Computed values

- β-sodium diuranate: r2SCAN+rVV10 modulus of rigidity 41 GPa, modulus of elasticity 104 GPa
- Bi4InTe7 (P-3m1, trigonal): r2SCAN+rVV10 modulus of rigidity 16.1 GPa, modulus of elasticity 41.4 GPa, Poisson's ratio ν 0.28, density ρ 7.50 g/cm³, bulk modulus 30.2 GPa, elastic anisotropy index Aᵁ 1.6
- Sc4IrPd2Sn (R-3m, rhombohedral): r²SCAN modulus of rigidity 36.5 GPa, modulus of elasticity 99.2 GPa, Poisson's ratio ν 0.36, density ρ 7.82 g/cm³, bulk modulus 117 GPa, elastic anisotropy index Aᵁ 0.26
- MgNi2O3(O2) (Cmcm, orthorhombic): r²SCAN modulus of rigidity 34 GPa, modulus of elasticity 90 GPa
- LaGa2Bi (P4/mmm, tetragonal): r2SCAN+rVV10 modulus of rigidity 37.3 GPa, modulus of elasticity 92.7 GPa, Poisson's ratio ν 0.24, density ρ 8.15 g/cm³, bulk modulus 60.0 GPa, elastic anisotropy index Aᵁ 0.18
- Pt5Cd3 (I4/mmm, tetragonal): r²SCAN modulus of rigidity 50 GPa, modulus of elasticity 137 GPa
- RbKSbF5 (Cmcm, orthorhombic): r2SCAN+rVV10 modulus of rigidity 15.7 GPa, modulus of elasticity 39.9 GPa, Poisson's ratio ν 0.27, density ρ 4.17 g/cm³, bulk modulus 27.3 GPa, elastic anisotropy index Aᵁ 0.82
- Mg2NiP (Amm2, orthorhombic): r²SCAN modulus of rigidity 38.0 GPa, modulus of elasticity 98.6 GPa, Poisson's ratio ν 0.30, density ρ 3.56 g/cm³, bulk modulus 80.6 GPa, elastic anisotropy index Aᵁ 0.54
- CuZn2GaO4 (Pmn21, orthorhombic): r²SCAN modulus of rigidity 35 GPa, modulus of elasticity 97 GPa
- Cd3BeS4 (P-43m): r²SCAN modulus of rigidity 24.2 GPa, modulus of elasticity 64.9 GPa, Poisson's ratio ν 0.34, density ρ 4.45 g/cm³, bulk modulus 67.9 GPa, elastic anisotropy index Aᵁ 0.74
- Hf3IrCu2 (P-3m1): r²SCAN modulus of rigidity 55.1 GPa, modulus of elasticity 148 GPa, Poisson's ratio ν 0.35, density ρ 13.9 g/cm³, bulk modulus 159 GPa, elastic anisotropy index Aᵁ 0.32
- CeMn3Cr4O12 (Im-3, cubic): r2SCAN+U modulus of rigidity 115 GPa, modulus of elasticity 293 GPa
- CaRhCu (Imma, orthorhombic): r²SCAN modulus of rigidity 42.5 GPa, modulus of elasticity 113 GPa, Poisson's ratio ν 0.32, density ρ 6.74 g/cm³, bulk modulus 105 GPa, elastic anisotropy index Aᵁ 0.38
- Ti5B6 (Cmmm, orthorhombic): r²SCAN modulus of rigidity 218 GPa, modulus of elasticity 495 GPa, Poisson's ratio ν 0.14, density ρ 4.59 g/cm³, bulk modulus 226 GPa, elastic anisotropy index Aᵁ 0.10
- NbZn2Al (P4/mmm): r²SCAN modulus of rigidity 92.8 GPa, modulus of elasticity 227 GPa, Poisson's ratio ν 0.22, density ρ 6.93 g/cm³, bulk modulus 137 GPa, elastic anisotropy index Aᵁ 0.05
- Sr5OS4 (I4, tetragonal): r2SCAN+rVV10 modulus of rigidity 36.6 GPa, modulus of elasticity 89.7 GPa, Poisson's ratio ν 0.23, density ρ 3.82 g/cm³, bulk modulus 54.6 GPa, elastic anisotropy index Aᵁ 0.35
- Hf2CuGe3Te (P4/nmm): r2SCAN+rVV10 modulus of rigidity 52 GPa, modulus of elasticity 123 GPa
- K2C6F (P-3m1, trigonal): r²SCAN modulus of rigidity 57 GPa, modulus of elasticity 138 GPa
- YTiP (P4/nmm, tetragonal): r²SCAN modulus of rigidity 70.4 GPa, modulus of elasticity 173 GPa, Poisson's ratio ν 0.23, density ρ 4.90 g/cm³, bulk modulus 104 GPa, elastic anisotropy index Aᵁ 0.40
- YCo2GeC (Cmcm, orthorhombic): r²SCAN modulus of rigidity 87 GPa, modulus of elasticity 218 GPa
- Sr2ZnN2 (I4/mmm): r²SCAN modulus of rigidity 37.9 GPa, modulus of elasticity 96.9 GPa, Poisson's ratio ν 0.28, density ρ 4.70 g/cm³, bulk modulus 71.5 GPa, elastic anisotropy index Aᵁ 0.97
- Nd6Pd13Zn4 (Im-3m): r²SCAN modulus of rigidity 44.0 GPa, modulus of elasticity 117 GPa, Poisson's ratio ν 0.33, density ρ 9.39 g/cm³, bulk modulus 114 GPa, elastic anisotropy index Aᵁ 0.31
- Sr2ZnAsN (P21/m, monoclinic): r²SCAN modulus of rigidity 35 GPa, modulus of elasticity 88 GPa
- Ag2HfS3 (Cmce): r²SCAN modulus of rigidity 22 GPa, modulus of elasticity 61 GPa